Computed values

| formula | symmetry | method | result |
|---|---|---|---|
| AuMoZr6 | I4/mmm | r2SCAN | plasma frequency 3.53 eV; rms Fermi velocity 3.36 ×10⁵ m/s; resistivity times mean free path 14.1 ×10⁻¹⁶ Ω m²; lowest plasma frequency 3.08 eV; highest plasma frequency 3.74 eV; resistivity times mean free path along best axis 12.7 ×10⁻¹⁶ Ω m² |
| Fe2LaGeN | Cmcm | r2SCAN | plasma frequency 0.57 eV; rms Fermi velocity 2.23 ×10⁵ m/s; resistivity times mean free path 372 ×10⁻¹⁶ Ω m²; lowest plasma frequency 0.36 eV; highest plasma frequency 0.76 eV; resistivity times mean free path along best axis 231 ×10⁻¹⁶ Ω m² |
| Ga4Pt2MgY | Amm2 | r2SCAN | plasma frequency 4.89 eV; rms Fermi velocity 7.15 ×10⁵ m/s; resistivity times mean free path 15.6 ×10⁻¹⁶ Ω m²; lowest plasma frequency 4.35 eV; highest plasma frequency 5.63 eV; resistivity times mean free path along best axis 11.8 ×10⁻¹⁶ Ω m² |
| MgPd14Cu | Amm2 | r2SCAN | plasma frequency 4.71 eV; rms Fermi velocity 3.52 ×10⁵ m/s; resistivity times mean free path 9.64 ×10⁻¹⁶ Ω m²; lowest plasma frequency 3.95 eV; highest plasma frequency 5.23 eV; resistivity times mean free path along best axis 7.92 ×10⁻¹⁶ Ω m² |
| Cu2IrNi3 | Fddd | r2SCAN | plasma frequency 3.98 eV; rms Fermi velocity 2.80 ×10⁵ m/s; resistivity times mean free path 12.1 ×10⁻¹⁶ Ω m²; lowest plasma frequency 3.72 eV; highest plasma frequency 4.21 eV; resistivity times mean free path along best axis 10.8 ×10⁻¹⁶ Ω m² |
| Rh5MgY2Si2 | P4/mbm | r2SCAN | plasma frequency 3.44 eV; rms Fermi velocity 5.85 ×10⁵ m/s; resistivity times mean free path 25.1 ×10⁻¹⁶ Ω m²; lowest plasma frequency 1.77 eV; highest plasma frequency 5.41 eV; resistivity times mean free path along best axis 10.7 ×10⁻¹⁶ Ω m² |
| Co2CaB2N | I4/mmm | r2SCAN | plasma frequency 3.12 eV; rms Fermi velocity 3.21 ×10⁵ m/s; resistivity times mean free path 16.8 ×10⁻¹⁶ Ω m²; lowest plasma frequency 1.96 eV; highest plasma frequency 3.56 eV; resistivity times mean free path along best axis 12.7 ×10⁻¹⁶ Ω m² |
| Pt2TaSe3 | P2_1/m | r²SCAN+rVV10 | plasma frequency 2.42 eV; rms Fermi velocity 3.70 ×10⁵ m/s; resistivity times mean free path 32.7 ×10⁻¹⁶ Ω m²; lowest plasma frequency 1.07 eV; highest plasma frequency 3.42 eV; resistivity times mean free path along best axis 17.4 ×10⁻¹⁶ Ω m² |
| CrCeB4 | Pbam | r2SCAN | plasma frequency 1.78 eV; rms Fermi velocity 1.40 ×10⁵ m/s; resistivity times mean free path 23.0 ×10⁻¹⁶ Ω m²; lowest plasma frequency 1.15 eV; highest plasma frequency 2.46 eV; resistivity times mean free path along best axis 12.7 ×10⁻¹⁶ Ω m² |
| GaRhRuFe | F-43m | r2SCAN | plasma frequency 4.65 eV; rms Fermi velocity 5.49 ×10⁵ m/s; resistivity times mean free path 13.1 ×10⁻¹⁶ Ω m²; spin polarisation of current 70 % |
| Zr3Pt2Ga4 | C2/m | r2SCAN | plasma frequency 2.56 eV; rms Fermi velocity 3.42 ×10⁵ m/s; resistivity times mean free path 28.8 ×10⁻¹⁶ Ω m²; lowest plasma frequency 1.91 eV; highest plasma frequency 3.36 eV; resistivity times mean free path along best axis 17.2 ×10⁻¹⁶ Ω m² |
| Pd3SnSb | Cm | r2SCAN | plasma frequency 4.82 eV; rms Fermi velocity 6.83 ×10⁵ m/s; resistivity times mean free path 15.1 ×10⁻¹⁶ Ω m²; lowest plasma frequency 3.92 eV; highest plasma frequency 5.34 eV; resistivity times mean free path along best axis 13.1 ×10⁻¹⁶ Ω m² |
| Pd2NiSi | Cmcm | r2SCAN | plasma frequency 4.87 eV; rms Fermi velocity 5.44 ×10⁵ m/s; resistivity times mean free path 11.9 ×10⁻¹⁶ Ω m²; lowest plasma frequency 4.52 eV; highest plasma frequency 5.16 eV; resistivity times mean free path along best axis 10.0 ×10⁻¹⁶ Ω m² |
| SnGa2In6 | C2/m | r2SCAN | plasma frequency 7.37 eV; rms Fermi velocity 10.8 ×10⁵ m/s; resistivity times mean free path 10.6 ×10⁻¹⁶ Ω m²; lowest plasma frequency 5.98 eV; highest plasma frequency 8.24 eV; resistivity times mean free path along best axis 8.74 ×10⁻¹⁶ Ω m² |
| IrRuCoW | Pmmm | r2SCAN | plasma frequency 4.30 eV; rms Fermi velocity 4.46 ×10⁵ m/s; resistivity times mean free path 13.1 ×10⁻¹⁶ Ω m²; lowest plasma frequency 3.17 eV; highest plasma frequency 5.01 eV; resistivity times mean free path along best axis 10.1 ×10⁻¹⁶ Ω m² |
| Mg3HfZr | P63mc | r2SCAN | plasma frequency 3.64 eV; rms Fermi velocity 4.26 ×10⁵ m/s; resistivity times mean free path 17.2 ×10⁻¹⁶ Ω m²; lowest plasma frequency 2.54 eV; highest plasma frequency 4.08 eV; resistivity times mean free path along best axis 13.9 ×10⁻¹⁶ Ω m² |
| NiLa3 | Cmcm | r2SCAN | plasma frequency 2.69 eV; rms Fermi velocity 2.55 ×10⁵ m/s; resistivity times mean free path 19.0 ×10⁻¹⁶ Ω m²; lowest plasma frequency 2.34 eV; highest plasma frequency 3.11 eV; resistivity times mean free path along best axis 15.0 ×10⁻¹⁶ Ω m² |
| Cu4Zr3Si6 | I4/mmm | r2SCAN | plasma frequency 3.52 eV; rms Fermi velocity 5.97 ×10⁵ m/s; resistivity times mean free path 24.5 ×10⁻¹⁶ Ω m²; lowest plasma frequency 2.25 eV; highest plasma frequency 4.01 eV; resistivity times mean free path along best axis 19.4 ×10⁻¹⁶ Ω m² |
| Ni2Co15Y2 | R-3m | r2SCAN | plasma frequency 3.56 eV; rms Fermi velocity 2.71 ×10⁵ m/s; resistivity times mean free path 16.0 ×10⁻¹⁶ Ω m²; lowest plasma frequency 3.50 eV; highest plasma frequency 3.68 eV; resistivity times mean free path along best axis 14.8 ×10⁻¹⁶ Ω m² |
| Zn2Hf | P6_3/mmc | r2SCAN | plasma frequency 3.06 eV; rms Fermi velocity 5.44 ×10⁵ m/s; resistivity times mean free path 29.6 ×10⁻¹⁶ Ω m²; lowest plasma frequency 2.22 eV; highest plasma frequency 3.41 eV; resistivity times mean free path along best axis 24.2 ×10⁻¹⁶ Ω m² |
| ScTi3Ir4 | P4/mmm | r2SCAN | plasma frequency 4.72 eV; rms Fermi velocity 3.76 ×10⁵ m/s; resistivity times mean free path 10.1 ×10⁻¹⁶ Ω m²; lowest plasma frequency 3.75 eV; highest plasma frequency 6.22 eV; resistivity times mean free path along best axis 5.72 ×10⁻¹⁶ Ω m² |
| SrCa4Ga2 | P21/m | r2SCAN | plasma frequency 1.36 eV; rms Fermi velocity 2.27 ×10⁵ m/s; resistivity times mean free path 65.9 ×10⁻¹⁶ Ω m²; lowest plasma frequency 0.99 eV; highest plasma frequency 1.62 eV; resistivity times mean free path along best axis 48.6 ×10⁻¹⁶ Ω m² |
| TmH2 | Fm-3m | r2SCAN | plasma frequency 5.11 eV; rms Fermi velocity 7.51 ×10⁵ m/s; resistivity times mean free path 14.3 ×10⁻¹⁶ Ω m² |
| SnNi14V | P4/mmm | r2SCAN | plasma frequency 2.92 eV; rms Fermi velocity 1.82 ×10⁵ m/s; resistivity times mean free path 13.8 ×10⁻¹⁶ Ω m²; lowest plasma frequency 2.49 eV; highest plasma frequency 3.11 eV; resistivity times mean free path along best axis 12.3 ×10⁻¹⁶ Ω m² |
| PtPd4Ti | Cmmm | r2SCAN | plasma frequency 4.24 eV; rms Fermi velocity 4.72 ×10⁵ m/s; resistivity times mean free path 13.7 ×10⁻¹⁶ Ω m²; lowest plasma frequency 4.00 eV; highest plasma frequency 4.48 eV; resistivity times mean free path along best axis 12.2 ×10⁻¹⁶ Ω m² |
| Ag2Cu | P4/nmm | r2SCAN | plasma frequency 8.26 eV; rms Fermi velocity 12.4 ×10⁵ m/s; resistivity times mean free path 9.22 ×10⁻¹⁶ Ω m²; lowest plasma frequency 8.09 eV; highest plasma frequency 8.60 eV; resistivity times mean free path along best axis 9.15 ×10⁻¹⁶ Ω m² |
| NbTi2Ge2 | P4/mbm | r2SCAN | plasma frequency 3.36 eV; rms Fermi velocity 3.84 ×10⁵ m/s; resistivity times mean free path 17.8 ×10⁻¹⁶ Ω m²; lowest plasma frequency 3.14 eV; highest plasma frequency 3.76 eV; resistivity times mean free path along best axis 13.6 ×10⁻¹⁶ Ω m² |
| Ni3Te2Se4 | C2/m | r2SCAN | plasma frequency 2.22 eV; rms Fermi velocity 3.35 ×10⁵ m/s; resistivity times mean free path 36.9 ×10⁻¹⁶ Ω m²; lowest plasma frequency 1.45 eV; highest plasma frequency 3.08 eV; resistivity times mean free path along best axis 21.3 ×10⁻¹⁶ Ω m² |
| La2ScPd3Al4 | P-4m2 | r2SCAN | plasma frequency 3.60 eV; rms Fermi velocity 3.63 ×10⁵ m/s; resistivity times mean free path 15.2 ×10⁻¹⁶ Ω m²; lowest plasma frequency 1.70 eV; highest plasma frequency 4.24 eV; resistivity times mean free path along best axis 11.0 ×10⁻¹⁶ Ω m² |
| Ni9Mg2P3 | C2/c | r2SCAN | plasma frequency 2.36 eV; rms Fermi velocity 2.09 ×10⁵ m/s; resistivity times mean free path 20.3 ×10⁻¹⁶ Ω m²; lowest plasma frequency 1.89 eV; highest plasma frequency 2.73 eV; resistivity times mean free path along best axis 16.2 ×10⁻¹⁶ Ω m² |
| Co2La3Si4 | C2/m | r2SCAN | plasma frequency 2.22 eV; rms Fermi velocity 2.94 ×10⁵ m/s; resistivity times mean free path 31.7 ×10⁻¹⁶ Ω m²; lowest plasma frequency 1.74 eV; highest plasma frequency 2.44 eV; resistivity times mean free path along best axis 27.8 ×10⁻¹⁶ Ω m² |
| CuRh5Mg6 | Immm | r2SCAN | plasma frequency 5.02 eV; rms Fermi velocity 5.87 ×10⁵ m/s; resistivity times mean free path 12.7 ×10⁻¹⁶ Ω m²; lowest plasma frequency 4.72 eV; highest plasma frequency 5.21 eV; resistivity times mean free path along best axis 11.8 ×10⁻¹⁶ Ω m² |